Calculated properties

MgO$_4$SiSr [Pnma, orthorhombic]; r2SCAN; mean atomic volume: 12.2 Å^3/atom